formula, space group, method, result, expt.
Mn2FeTi3(PO4)6, R3, r²SCAN+U shifted to the HSE06 gap, RI (long-wavelength limit) 1.91; ε_∞ 3.63; index of refraction n for 589 nm light 1.88; birefringence Δn at long wavelengths 0.131; Δn at 589 nm 0.033; direct absorption edge (α = 1 μm⁻¹) 1.10 eV, -
Sr2YMnS5, Cmc21, r²SCAN shifted to the HSE06 gap, RI (long-wavelength limit) 2.89; ε_∞ 8.34; index of refraction n for 589 nm light 2.28; birefringence Δn at long wavelengths 0.414; Δn at 589 nm 0.557; direct absorption edge (α = 1 μm⁻¹) 0.94 eV, -
K3NaAg2As2, Pm, r²SCAN+rVV10 shifted to the HSE06 gap, RI (long-wavelength limit) 2.69; ε_∞ 7.24; index of refraction n for 589 nm light 3.67; birefringence Δn at long wavelengths 0.502; Δn at 589 nm 1.463; direct absorption edge (α = 1 μm⁻¹) 1.98 eV, -
rucklidgeite (PbBi2Te4), R-3m, r²SCAN+rVV10 shifted to the HSE06 gap, RI (long-wavelength limit) 4.95; ε_∞ 24.5; index of refraction n for 589 nm light 7.55; birefringence Δn at long wavelengths 0.135; Δn at 589 nm 1.227; direct absorption edge (α = 1 μm⁻¹) 1.19 eV, -
Rb3NaMn2Cl8, P-3m1, r²SCAN+U+rVV10 shifted to the HSE06 gap, RI (long-wavelength limit) 1.62; ε_∞ 2.61; index of refraction n for 589 nm light 1.64; birefringence Δn at long wavelengths 0.032; Δn at 589 nm 0.034; V-number 44, -
LiGaSeS, Cc, r²SCAN shifted to the HSE06 gap, RI (long-wavelength limit) 2.24; ε_∞ 5.03; index of refraction n for 589 nm light 2.34; birefringence Δn at long wavelengths 0.040; Δn at 589 nm 0.051; V-number 17, -
Cs4(O2)6Br, Im-3, r²SCAN shifted to the HSE06 gap, RI (long-wavelength limit) 1.94; ε_∞ 3.75; index of refraction n for 589 nm light 1.46; direct absorption edge (α = 1 μm⁻¹) 1.31 eV; theoretical absorption onset energy minus bandgap 0.00 eV; direct absorption edge (α = 10 μm⁻¹) 1.49 eV, -
spinel hafnium(IV) nitride, -, r²SCAN shifted to the HSE06 gap, RI (long-wavelength limit) 2.72; ε_∞ 7.38; index of refraction n for 589 nm light 2.97; direct absorption edge (α = 1 μm⁻¹) 2.43 eV; theoretical absorption onset energy minus bandgap 0.50 eV; direct absorption edge (α = 10 μm⁻¹) 2.66 eV, -
olivine-type Mg2GeS4, -, r²SCAN shifted to the HSE06 gap, RI (long-wavelength limit) 2.23; ε_∞ 4.99; index of refraction n for 589 nm light 2.32; birefringence Δn at long wavelengths 0.108; Δn at 589 nm 0.124; V-number 21, -
Cs2PaTeI5, I4mm, r²SCAN shifted to the HSE06 gap+SOC, RI (long-wavelength limit) 2.12; ε_∞ 4.50; index of refraction n for 589 nm light 2.36; birefringence Δn at long wavelengths 0.129; Δn at 589 nm 0.155; direct absorption edge (α = 1 μm⁻¹) 1.96 eV, -
calcium titanate (CaTiO3), P21/c, r²SCAN shifted to the HSE06 gap, RI (long-wavelength limit) 1.97; ε_∞ 3.88; index of refraction n for 589 nm light 2.01; birefringence Δn at long wavelengths 0.037; Δn at 589 nm 0.041; V-number 32, "CaTiO3 (Pnma): electronic permittivity 6 (square of refractive index); CaTiO3 (perovskite, Pnma): refractive index 2.38 (at 589 nm, mean index), size of the birefringence 0.017 (at 589 nm)"
C4H12FeN10S4, P-1, r²SCAN+rVV10 shifted to the HSE06 gap, RI (long-wavelength limit) 1.87; ε_∞ 3.51; index of refraction n for 589 nm light 1.92; birefringence Δn at long wavelengths 0.191; Δn at 589 nm 0.216; V-number 29, -
Bi5CuS8, F-43m, r²SCAN+rVV10 shifted to the HSE06 gap, RI (long-wavelength limit) 3.29; ε_∞ 10.8; index of refraction n for 589 nm light 4.69; direct absorption edge (α = 1 μm⁻¹) 1.94 eV; theoretical absorption onset energy minus bandgap 0.19 eV; direct absorption edge (α = 10 μm⁻¹) 2.12 eV, -
La6IrO12, R-3, r²SCAN shifted to the HSE06 gap, RI (long-wavelength limit) 2.18; ε_∞ 4.76; index of refraction n for 589 nm light 2.35; birefringence Δn at long wavelengths 0.053; Δn at 589 nm 0.058; direct absorption edge (α = 1 μm⁻¹) 2.38 eV, -
rhombohedral lanthanum oxyfluoride, -, r²SCAN shifted to the HSE06 gap, RI (long-wavelength limit) 1.82; ε_∞ 3.30; index of refraction n for 589 nm light 1.84; birefringence Δn at long wavelengths 0.022; Δn at 589 nm 0.024; V-number 50, -
KNaMoO2F4, P4/nmm, r²SCAN shifted to the HSE06 gap, RI (long-wavelength limit) 1.66; ε_∞ 2.77; index of refraction n for 589 nm light 1.70; birefringence Δn at long wavelengths 0.420; Δn at 589 nm 0.477; V-number 23, -